First-principles data

formula	space group	method	result
Ti3PdN	Imma	r2SCAN	Bader partial charge averaged over Ti sites 1.43 e; Bader partial charge averaged over Pd sites -2.28 e; Bader partial charge averaged over N sites -2.01 e
Co₃Ta₂S₈	Pbam, orthorhombic	r2SCAN	Bader partial charge averaged over Co sites 0.64 e; Bader partial charge averaged over Ta sites 1.94 e; Bader partial charge averaged over S sites -0.72 e
V₄GaSnC₂	P6̄m2, hexagonal	r2SCAN	Bader partial charge averaged over V sites 1.23 e; Bader partial charge averaged over Ga sites -0.65 e; Bader partial charge averaged over Sn sites -0.61 e; Bader partial charge averaged over C sites -1.82 e
RbLiPbCl4	P21/m	r²SCAN+rVV10	Bader partial charge averaged over Rb sites 0.87 e; Bader partial charge averaged over Li sites 0.89 e; Bader partial charge averaged over Pb sites 1.35 e; Bader partial charge averaged over Cl sites -0.78 e